AM05+SOC gives Mg4TiAg (P4/mmm) a cell volume (Z = 1) of 116.9 Å³.
hybrid DFT (HSE06) predicts that Bi16 O48 Sr7 Y1 (P-31m) has a conventional cell volume of 1131 Å³, a number of atoms in the cell of 72 and a volume per atom of 15.71 Å³.
DFT-PBEsol gives ScSbS2 (P1) a unit cell volume (8 atoms) of 192.4 Å³.
PET-OMat-S (machine-learned potential) gives Fe3 Re1 (P63/mmc) a conventional cell volume of 91.61 Å³, a number of formula units Z of 2 and a volume per atom of 11.45 Å³.
PET-OMat-S (machine-learned potential) gives Hg4 S3 Se1 (Pmm2) a cell volume (8 atoms) of 223.2 Å³.
hybrid DFT (HSE06) predicts that Ge4 Ru1 (P3121) has a cell volume of 257.7 Å³, a number of formula units Z of 3 and a volume per atom of 17.18 Å³.
PET-OMat-S+D3(BJ) (machine-learned potential) gives As3 Co4 S4 Sb1 (R3) a conventional cell volume (hexagonal axes, 36 atoms) of 522.3 Å³.
TPSS predicts that Co1 Ir1 Si2 (P4/mmm) has a cell volume V (4 atoms) of 47.31 Å³.
DFT (r2SCAN) gives Cu1 Rh1 (P4/mmm) a unit cell volume (2 atoms) of 25.72 Å³.
DFT-PBEsol predicts that As1 B3 Bi3 Ga1 (Cm) has a volume of the unit cell (Z = 2) of 331.8 Å³.
DFT-PBEsol gives β-magnesium arsenide a conventional cell volume (5 atoms) of 105.0 Å³.
SevenNet-0 (machine-learned potential) gives Au1 Fe1 Te2 (Cm) (remark: doubtful) a unit cell volume of 229.3 Å³, a number of formula units Z of 2 and a volume per atom of 28.66 Å³.
PET-OMat-S (machine-learned potential) gives strontium cyanamide (R-3m) a cell volume V (hexagonal axes) of 126.3 Å³ and a number of atoms in the cell of 12.
DFT (LDA) predicts that antimony (P63/mmc) has a unit cell volume of 58.05 Å³, a number of atoms in the cell of 2 and a volume per atom of 29.02 Å³.
hybrid DFT (HSE06) predicts that Nb1 Ni2 Ta3 (Fmm2) has a unit cell volume of 370.6 Å³ and a number of formula units Z of 4.
DFT (r2SCAN) gives In2 Tl1 (P6/mmm) a conventional cell volume (Z = 1) of 84.21 Å³.